Computed values

tetragonal NiRh4Pd in P4/mmm, tetragonal by r2SCAN meta-GGA → optical dielectric constant (real part, 633 nm) -27, imaginary part of the dielectric constant at a wavelength of 633 nm 28
orthorhombic Y4InTe3 in Cmmm, orthorhombic by r2SCAN+rVV10 → optical dielectric constant (real part, 633 nm) 2.2, imaginary part of the dielectric constant at a wavelength of 633 nm 9.2
monoclinic La3IrPd in C2/m, monoclinic by r2SCAN meta-GGA → optical dielectric constant (real part, 633 nm) -1.1, imaginary part of the dielectric constant at a wavelength of 633 nm 13
hexagonal ThAgSn in P63/mmc, hexagonal by r2SCAN meta-GGA → optical dielectric constant (real part, 633 nm) 3.2, imaginary part of the dielectric constant at a wavelength of 633 nm 22
orthorhombic Zr3Ni2 in Immm, orthorhombic by r2SCAN meta-GGA → optical dielectric constant (real part, 633 nm) -4.1, imaginary part of the dielectric constant at a wavelength of 633 nm 25
tetragonal MnRh4Al5 in P4/mmm, tetragonal by r2SCAN meta-GGA → optical dielectric constant (real part, 633 nm) -1.1, imaginary part of the dielectric constant at a wavelength of 633 nm 15
monoclinic Pd3CuAs in P21/m, monoclinic by r2SCAN meta-GGA → optical dielectric constant (real part, 633 nm) -4.8, imaginary part of the dielectric constant at a wavelength of 633 nm 19
orthorhombic IrPtZn6 in Pmm2, orthorhombic by r2SCAN meta-GGA → optical dielectric constant (real part, 633 nm) -8.1, imaginary part of the dielectric constant at a wavelength of 633 nm 19
monoclinic Zr8C4N3 in C2/m, monoclinic by r2SCAN meta-GGA → optical dielectric constant (real part, 633 nm) -0.19, imaginary part of the dielectric constant at a wavelength of 633 nm 16
tetragonal Sr2PdZn4Ge3 in P-4m2, tetragonal by r2SCAN meta-GGA → optical dielectric constant (real part, 633 nm) 10, imaginary part of the dielectric constant at a wavelength of 633 nm 21
tetragonal Sc2PdIn in P4/mmm, tetragonal by r2SCAN meta-GGA → optical dielectric constant (real part, 633 nm) -0.96, imaginary part of the dielectric constant at a wavelength of 633 nm 14
Sc4MgCu in P4/mmm by r2SCAN meta-GGA → optical dielectric constant (real part, 633 nm) -1.3, imaginary part of the dielectric constant at a wavelength of 633 nm 16
orthorhombic HfZrRhCu in Amm2, orthorhombic by r2SCAN meta-GGA → optical dielectric constant (real part, 633 nm) -2.4, imaginary part of the dielectric constant at a wavelength of 633 nm 18
orthorhombic TiRh8Sn2 in Immm, orthorhombic by r2SCAN meta-GGA → optical dielectric constant (real part, 633 nm) -10, imaginary part of the dielectric constant at a wavelength of 633 nm 33
orthorhombic PdAu2Bi in Pmmn, orthorhombic by r2SCAN meta-GGA → optical dielectric constant (real part, 633 nm) -9.6, imaginary part of the dielectric constant at a wavelength of 633 nm 22
hexagonal Sc3Ag3Ge2Si in P-62m, hexagonal by r2SCAN meta-GGA → optical dielectric constant (real part, 633 nm) 8.6, imaginary part of the dielectric constant at a wavelength of 633 nm 19
tetragonal Fr2AgBr4 in I4/mmm, tetragonal by r2SCAN+rVV10 → optical dielectric constant (real part, 633 nm) 2.4, imaginary part of the dielectric constant at a wavelength of 633 nm 1.5
rhombohedral NiGaGe in R-3m, rhombohedral by r2SCAN meta-GGA → optical dielectric constant (real part, 633 nm) 2.1, imaginary part of the dielectric constant at a wavelength of 633 nm 12
SrZnC in C2/m by r2SCAN meta-GGA → optical dielectric constant (real part, 633 nm) -4.1, imaginary part of the dielectric constant at a wavelength of 633 nm 5.6
hexagonal Hf3NiAl3Si2 in P-62m, hexagonal by r2SCAN meta-GGA → optical dielectric constant (real part, 633 nm) 6.4, imaginary part of the dielectric constant at a wavelength of 633 nm 24
orthorhombic Cs7Au5H2 in Immm, orthorhombic by r2SCAN meta-GGA → optical dielectric constant (real part, 633 nm) 2.1, imaginary part of the dielectric constant at a wavelength of 633 nm 1.3
monoclinic Mg2RhAu3 in Pm, monoclinic by r2SCAN meta-GGA → optical dielectric constant (real part, 633 nm) -6.0, imaginary part of the dielectric constant at a wavelength of 633 nm 19
orthorhombic Sc4AsSe3 in Cmmm, orthorhombic by r2SCAN meta-GGA → optical dielectric constant (real part, 633 nm) 0.41, imaginary part of the dielectric constant at a wavelength of 633 nm 2.6
tetragonal Sr4Mg3Zn in P4/mmm, tetragonal by r2SCAN meta-GGA → optical dielectric constant (real part, 633 nm) -6.0, imaginary part of the dielectric constant at a wavelength of 633 nm 11
orthorhombic Sc2InIrO8 in Cmmm, orthorhombic by r2SCAN meta-GGA → optical dielectric constant (real part, 633 nm) 2.3, imaginary part of the dielectric constant at a wavelength of 633 nm 9.8
tetragonal La2Au3Sn6 in I4mm, tetragonal by r2SCAN meta-GGA → optical dielectric constant (real part, 633 nm) -2.3, imaginary part of the dielectric constant at a wavelength of 633 nm 22
rhombohedral Ti8C5 in R-3m, rhombohedral by r2SCAN meta-GGA → optical dielectric constant (real part, 633 nm) 1.7, imaginary part of the dielectric constant at a wavelength of 633 nm 13
ThRuSi3 in I4mm by r2SCAN meta-GGA → optical dielectric constant (real part, 633 nm) 5.4, imaginary part of the dielectric constant at a wavelength of 633 nm 25
orthorhombic Ir5AuZn6 in Immm, orthorhombic by r2SCAN meta-GGA → optical dielectric constant (real part, 633 nm) -1.5, imaginary part of the dielectric constant at a wavelength of 633 nm 18
rhombohedral Pu2BrF4 in R-3m, rhombohedral by r2SCAN+U → optical dielectric constant (real part, 633 nm) 3.9, imaginary part of the dielectric constant at a wavelength of 633 nm 0.20
tetragonal VMoCr2 in P4/mmm, tetragonal by r2SCAN meta-GGA → optical dielectric constant (real part, 633 nm) 16, imaginary part of the dielectric constant at a wavelength of 633 nm 35
hexagonal La3ZnGa3Ge2 in P-62m, hexagonal by r2SCAN meta-GGA → optical dielectric constant (real part, 633 nm) 5.9, imaginary part of the dielectric constant at a wavelength of 633 nm 29